DFT results

Sc5 Se7 (space group C2/m)
functional: r²SCAN
magnetic moment: 0.00 μB/formula unit

Ca2CoWO6 (space group P21/c)
functional: r2SCAN+U
magnetic moment: 0.00 μB per formula unit

Cr5 Ga1 Se8 (space group F-43m)
functional: r²SCAN
total spin moment per formula unit: 16.96 μB

Ba2 Mn1 O6 Ti1 (space group P4/mmm)
functional: GGA-PBE
remark: not the ground state
magnetic moment: 3.01 μB per formula unit

LaCu2InO5 (space group P-1)
functional: r²SCAN
magnetic moment per formula unit: 0.33 μB

MgGa2Se4 (space group P-3m1)
functional: r2SCAN+rVV10
net magnetic moment: 0.00 μB per formula unit

C15 CsBi2
functional: r2SCAN+rVV10
total spin moment: 0.00 μB per formula unit

Ga1 In1 Ni2 O5 (space group P-1)
functional: r2SCAN+U
magnetic moment per formula unit: 1.00 μB